Calculated properties

According to DFT-r2SCAN, Mg₆Ag₂Ga (space group Immm) has a density of states at the Fermi energy of 0.31 per eV per atom.
At the DFT-r2SCAN level, CuAl (space group P4/nmm) shows a Cu 3d orbital occupancy per atom of 9.7, an occupied Cu 3d band center relative to the Fermi level of -4.23 eV, an Al 3p orbital occupancy per atom of 2.5 and an occupied Al 3p band center relative to the Fermi level of -4.73 eV.
At the r2SCAN+rVV10 level, Tl₃MnSb₂Se₆ (space group C2/m) shows a Bader volume averaged over Tl sites of 28.6 Å3, a Bader volume averaged over Mn sites of 12.6 Å3, a Bader volume averaged over Sb sites of 21.9 Å3 and a Bader volume averaged over Se sites of 29.1 Å3.
According to r2SCAN+U+rVV10, MoSCl3 (space group C2/c) has a net spin moment of 0.00 Bohr magnetons per atom.
At the DFT-r2SCAN level, Ge₂TeSe (space group R3̄m) shows an E_f of -0.06 eV/atom.
At the vdW-DF2 level, Hf₂PtPd (space group Amm2) shows a DOS within ~0.2 eV of E_F of 0.577 states/eV per atom and an average electron speed at the Fermi level of 3.623 10⁵ m/s.
At the DFT-HSE06 level, La₃OsO₇ (space group Cmcm) shows a calculated VBM–CBM gap of 2.42 eV.
According to EAM (force field), Co₂PdNi (space group P6̄m2) has a shear modulus (VRH average) of 60.69 GPa, a Young's modulus E in the Hill approximation of 163.0 GPa, an elastic stiffness constant C11 of 254.3 GPa, an elastic stiffness constant C12 of 145.9 GPa, an elastic stiffness constant C13 of 115.2 GPa and an elastic stiffness constant C33 of 294.1 GPa.
At the DFT-r2SCAN level, La₂ZnO₄ (space group Pnma) (for T = 300 K) shows a median free path of the heat carriers of 53 nm, a κ-weighted median phonon speed of 2.3 km/s and a median heat-carrier lifetime of 20 ps.
According to DFT-r2SCAN, the LiHg₃ (101̄1) surface (space group P6₃/mmc) (LiHg termination above 2 Hg) has an isotropic part of the surface stress tensor (positive for tension) of 0.7 N/m.
At the r2SCAN+rVV10 level, C14H23NOSi (space group P-1) shows a stiffness coefficient c45 of 1.7 GPa, a stiffness coefficient c46 of 0.1 GPa and a stiffness coefficient c56 of 1.4 GPa.
According to r2SCAN shifted to the HSE06 gap, Li₂La₂O₂TeSe (space group P4mm) has a long-wavelength index of refraction of 2.33, an optical dielectric constant of 5.43, a n(589 nm) of 2.45, a birefringence in the long-wavelength limit of 0.064, a 589 nm birefringence of 0.078 and an Abbe no. of 14.
At the DFT-PBEsol level, Mn2InP2 (space group Cmmm) (on the lattice of Mn2InB2) shows a lowest Γ-point phonon frequency excluding acoustic modes (imaginary reported as negative) of -180.7 cm^-1.
According to DFT-r2SCAN, Mn₂Ni₉Zn (space group P4/mmm) has a reflectance at 450 nm of 59 %, a reflectance at 550 nm of 60 %, a reflectance at 633 nm of 62 % and a reflectance at 650 nm of 61 %.
According to r2SCAN+rVV10 and r2SCAN, BaMg₂BiSb (space group P3m1) has a dominant Raman mode frequency of 62 cm^-1, an area percentage of the strongest Raman peak of 50, an absolute Raman scattering efficiency of the strongest line of 2100 ×10⁻⁹ per cm per sr, a Raman efficiency summed over all modes of 4300 ×10⁻⁹ per cm per sr and a Tr(ε_∞)/3 of 9.58.
According to r2SCAN+rVV10, Ca₃GeO (110) (Imma) on top of SrZnO₂ (100) (Pnma) has an ideal work of separation (W_sep) of 1.83 J/m2, a closest atomic contact across the interface of 1.95 Å and an interfacial dipole energy of 2.03 eV.